Ho7Co4InGe12 [P4/m] by r2SCAN meta-GGA -> E_hull 0.0 meV/atom, density of states at the Fermi level 0.42 per eV per atom, γ_band 23.8 mJ/(mol K²), mass per unit volume 8.98 g cm⁻³
ScCo2GaC [Cmcm] by r2SCAN meta-GGA -> E_hull 73 meV/atom, cohesion energy 5.08 eV atom⁻¹, density of states at the Fermi level 0.59 per eV per atom, γ_band 6.95 mJ/(mol K²), mass per unit volume 6.44 g cm⁻³
Sc2Cu3 [Cmce] by r2SCAN meta-GGA -> E_hull 63 meV/atom, cohesion energy 4.14 eV atom⁻¹, density of states at the Fermi level 0.90 per eV per atom, γ_band 10.65 mJ/(mol K²), mass per unit volume 5.72 g cm⁻³
ScFe4As12 [Im-3] by r2SCAN meta-GGA -> E_hull 65 meV/atom, cohesion energy 3.58 eV atom⁻¹, density of states at the Fermi level 0.25 per eV per atom, γ_band 9.9 mJ/(mol K²), mass per unit volume 6.87 g cm⁻³
Hf3Mo2Pd [Cmmm] by r2SCAN meta-GGA -> E_hull 69 meV/atom, cohesion energy 6.02 eV atom⁻¹, density of states at the Fermi level 1.01 per eV per atom, γ_band 14.28 mJ/(mol K²), mass per unit volume 12.8 g cm⁻³, formation enthalpy with spin-orbit coupling -0.280 eV atom⁻¹
LaCuAuSi2 [I-4m2] by r2SCAN meta-GGA -> E_hull 0.0 meV/atom, cohesion energy 4.78 eV atom⁻¹, density of states at the Fermi level 0.26 per eV per atom, γ_band 3.05 mJ/(mol K²), mass per unit volume 8.26 g cm⁻³, formation enthalpy with spin-orbit coupling -0.676 eV atom⁻¹
HfNTe [Pmmn] by r2SCAN+rVV10 -> E_hull 90 meV/atom, cohesion energy 5.98 eV atom⁻¹, density of states at the Fermi level 0.28 per eV per atom, γ_band 1.95 mJ/(mol K²), mass per unit volume 7.57 g cm⁻³, formation enthalpy with spin-orbit coupling -1.320 eV atom⁻¹
NiPtCu [Imm2] by r2SCAN meta-GGA -> E_hull 54 meV/atom, cohesion energy 4.83 eV atom⁻¹, density of states at the Fermi level 0.73 per eV per atom, γ_band 5.16 mJ/(mol K²), mass per unit volume 13.83 g cm⁻³, formation enthalpy with spin-orbit coupling -0.076 eV atom⁻¹